Calculated properties

Calculations on Cu1 Ir5 Ti6 (No. 65) with DFT-r2SCAN yield a mean atoms-in-molecules (AIM) charge on Ti of 1.50 e, a mean atoms-in-molecules (AIM) charge on Ir of -1.68 e and a mean atoms-in-molecules (AIM) charge on Cu of -0.57 e.
With r2SCAN+rVV10, we obtain for the Nb2O5(100) [C2/c]/1L MoS2 interface (remark: it rests on a soft mode; this method missed its lab check) a zero-frequency relative permittivity of the film in the normal direction of 39.5.
Calculations on Sr3As2 (P-3m1) (at 300 K) with r2SCAN+rVV10 yield a lattice thermal conductivity (k_L) of 1.5 W/m·K, an isotopically pure lattice thermal conductivity of 1.5 W/m·K, a κ_ph with boundary scattering for 100 nm grains of 1.2 W/m·K, a thermal diffusivity of the lattice of 1.2 mm²/s, an isochoric volumetric heat capacity of 1.25 MJ/(m³ K) and an anharmonic linewidth/frequency (heat-capacity-weighted, %) of 6.0.
Calculations on K3 N1 O3 (No. 108) with DFT-r2SCAN yield a Frohlich constant for electrons of 5.97, a Fröhlich polaron coupling constant for holes of 3.33, a hole-polaron binding energy E_b of 110 meV and an average LO phonon energy of 31 meV.
Calculations on Ba2 O5 Pd3 (No. 65) (pressure: 20 GPa) with PBEsol+DMFT yield a maximum long-time d-shell magnetic moment in the paramagnetic phase of 0.040 Bohr magnetons and a maximum instantaneous local moment of a d shell of 0.802 Bohr magnetons.
With DFT-r2SCAN, we obtain for C11H16N2O3 (P-1) an electronic band gap at the r2SCAN level without SOC of 3.35 eV.
Calculations on H1 O6 P1 Rb1 V1 (No. 61) with DFT-r2SCAN yield a mean atoms-in-molecules (AIM) charge on Rb of 0.91 e, a mean atoms-in-molecules (AIM) charge on V of 2.32 e, a mean atoms-in-molecules (AIM) charge on H of 0.68 e, a mean atoms-in-molecules (AIM) charge on P of 3.88 e and a mean atoms-in-molecules (AIM) charge on O of -1.30 e.
Calculations on Ge1 Mo1 Si3 W1 (No. 38) with DFT (LDA) yield an average volume per atom of 13.5 Å³/atom.
With r2SCAN+rVV10, we obtain for As1 Ca2 Mg1 Sb1 (No. 36) a bulk modulus divided by modulus of rigidity of 1.58, a v_l of 4.76 km s⁻¹, a sound velocity v_T (shear mode) of 2.79 km s⁻¹, a mean sound velocity v_m of 3.09 km s⁻¹, a Debye temp. of 305 K and a minimum lattice thermal conductivity of 0.63 W/m·K.
Calculations on Mg3 Mn3 Se4 Te2 (No. 156) (+2% isotropic strain within the (0001) plane) with DFT-PBEsol (remark: not the ground state) yield a net magnetization of 1.25 Bohr magnetons per atom.
With DFT-HSE06, we obtain for Ba3LuB9O18 (P63/m) a calculated direct band gap of 7.47 eV, a bandgap calculated with spin–orbit coupling (SOC) of 7.13 eV and a calculated direct gap E_g,dir with spin-orbit coupling included of 7.46 eV.
With r2SCAN+D4, we obtain for Br2 Ge1 (No. 166) a bulk modulus of 17 GPa.